{"formula": "ScRhCuSi2", "sg": "I-4m2", "xc": "r²SCAN", "ω_p [eV]": 4.89, "RMS Fermi velocity [×10⁵ m/s]": 4.76, "ρ_0 × λ [×10⁻¹⁶ Ω m²]": 10.6, "min. plasma freq. [eV]": 4.17, "maximum plasma energy ħω_p [eV]": 6.07, "resistivity × MFP along the best axis [×10⁻¹⁶ Ω m²]": 7.16}